{"compound": "ordered BeTe0.5Se0.5", "space_group": "P-4m2, No. 115", "method": "r2SCAN", "NLO coefficient d_powder [pm/V]": 4.04, "largest nonlinear optical coefficient d with fundamental and second harmonic polarised in the same direction [pm/V]": 5.52, "Miller δ [pm/V]": 0.027}
{"compound": "RbZnAs", "space_group": "P4/nmm", "method": "LDA", "volume per atom [Å³ per atom]": 24}
{"compound": "Mg0.7Be0.3O gate dielectric on GaN", "method": "r²SCAN with hybrid band edges", "remark": "a learned potential made the glass", "ΔEv (barrier for holes) [eV]": 1.54}
{"compound": "BaO6Br2", "space_group": "C2/c", "system": "neutral O vacancy (site 2 of 3), 36-atom cell", "method": "DD-RSH-CAM", "calculated largest Eg near the Fermi energy [eV]": 6.777, "calculated energy of the lowest unoccupied state relative to the highest occupied state [eV]": 6.777}
{"compound": "LiCu2PdCl6", "space_group": "P1, No. 1", "method": "r2SCAN", "electron DOS effective mass [m0]": 3.4, "conduction-band effective DOS at 300 K [per cm³]": 1.6e+20, "ΔE to next CB (same spin) [eV]": 0.79, "energy separation to the opposite-spin conduction band minimum [eV]": 0.81, "hole effective mass mh* [m0]": 7.4, "valence band DOS mass [m0]": 7.7}
{"compound": "KRuO3", "space_group": "Pm-3m, No. 221", "method": "LAK", "volume per atom [Å³ per atom]": 12}
{"compound": "YPt2GeSi", "space_group": "P4/nmm, No. 129", "method": "r2SCAN", "width of the hyperbolic region [eV]": 0.00, "average imaginary part of the interband relative permittivity (800–2500 nm)": 30}
{"compound": "CoPdAu", "space_group": "P4/nmm, No. 129", "method": "r2SCAN", "E_form [eV per atom]": 0.0}
{"compound": "TlIn5S7", "space_group": "P21/m", "method": "r2SCAN", "average Bader volume of Tl [Å³]": 28.2, "average Bader volume of In [Å³]": 17.6, "average Bader volume of S [Å³]": 27.3}
{"compound": "Rb2Ce2VSe6", "space_group": "C2/m", "method": "r²SCAN+rVV10", "E_form [eV per atom]": -1.6}
{"compound": "UPu5P6", "space_group": "C2/m, No. 12", "method": "r2SCAN", "energy above the convex hull [meV/atom]": 0.0, "E_coh [eV per atom]": 4.99, "theoretical density [g cm⁻³]": 9.65, "SOC-corrected formation energy [eV per atom]": -1.506}
{"compound": "InS", "space_group": "P-6m2", "method": "r²SCAN and r²SCAN+rVV10", "remark": "signs depend on the cell's orientation", "ionic contribution to the Pockels coefficient r22 [pm/V]": 0.22}